r²SCAN run on As2Sb2Se3Te3 [Imm2, orthorhombic] finished: volume of the conventional unit cell = 549.2 Å³, number of formula units Z = 2
r²SCAN run on Sr2CdSbP [Cmc21, orthorhombic] finished: unit-cell volume (20 atoms) = 609.4 Å³
MACE-MPA-0 (machine-learned potential) run on Zn4SnS5 [R-3m, rhombohedral] finished: unit cell volume (hexagonal axes) = 540.1 Å³, number of formula units Z = 3
PBEsol+U run on TiTa2NbO8 [C2/m, monoclinic] finished: unit-cell volume (Z = 2) = 275.2 Å³, volume per atom = 11.47 Å³
AM05 run on In2CO [R-3m, rhombohedral] finished: cell volume (hexagonal axes) = 352.7 Å³, number of formula units Z = 6, volume per atom = 14.70 Å³
PBEsol run on K2ZnO2 [Immm, orthorhombic] finished: volume of the unit cell (Z = 2) = 174.2 Å³, volume per atom = 17.42 Å³
PBE run on fcc Co finished: unit-cell volume (4 atoms) = 43.46 Å³
PBEsol run on SbAs [R3m, rhombohedral] finished: unit cell volume (hexagonal axes, Z = 3) = 150.0 Å³
r²SCAN run on MgHf2Ni9 [P4/mmm, tetragonal] finished: unit cell volume = 147.0 Å³, number of atoms in the cell = 12
MACE-MPA-0 (machine-learned potential) run on Ga3P2As [Imm2, orthorhombic] finished: volume of the conventional unit cell = 260.9 Å³, number of formula units Z = 2
HSE06 run on SbInO3 [Cm, monoclinic] finished: unit cell volume = 158.6 Å³, number of atoms in the cell = 10
r²SCAN+rVV10 run on SrPu3Br8 [R-3m, rhombohedral] finished: unit cell volume (hexagonal axes) = 1241 Å³, number of atoms in the cell = 36, volume per atom = 34.47 Å³
r²SCAN run on LiLuMg6 [P-43m, cubic] finished: unit cell volume (Z = 4) = 746.2 Å³
r²SCAN run on low-temperature La2WO6 finished: volume of the conventional unit cell = 1000 Å³, number of atoms in the cell = 72, volume per atom = 13.89 Å³
r²SCAN run on Ti4SiC2 [Cmcm, orthorhombic] finished: cell volume V (Z = 4) = 355.6 Å³
SevenNet-0+D3(BJ) (machine-learned potential) run on SnPtS4 [P-3m1, trigonal] finished: unit cell volume = 118.0 Å³, number of formula units Z = 1, volume per atom = 19.67 Å³
r²SCAN run on MoIrPt [Imm2, orthorhombic] finished: unit cell volume = 89.22 Å³, number of atoms in the cell = 6
r²SCAN+rVV10 run on K2Lu5Au3O10 [R-3m, rhombohedral] finished: unit cell volume (hexagonal axes) = 914.4 Å³, number of formula units Z = 3, volume per atom = 15.24 Å³
HSE06 run on Cs3KAc4Cl16 [R-3m, rhombohedral] finished: unit cell volume (hexagonal axes) = 2452 Å³, number of formula units Z = 3, volume per atom = 34.06 Å³
PBE+U run on natisite-type Li2TiGeO5 finished: volume of the conventional unit cell = 202.1 Å³, number of formula units Z = 2
r²SCAN run on Ga4P3As [Pm, monoclinic] finished: unit cell volume = 166.6 Å³, number of formula units Z = 1
MS-PBEl run on chalcopyrite ZnGeSb2 finished: unit cell volume = 460.1 Å³, number of formula units Z = 4
HSE06 run on ordered K0.5Na0.5NbO3 [P4mm, tetragonal] finished: conventional cell volume (10 atoms) = 126.4 Å³
PBEsol run on LuAuTe2 [R-3m, rhombohedral] finished: volume of the unit cell (hexagonal axes) = 412.8 Å³, number of formula units Z = 3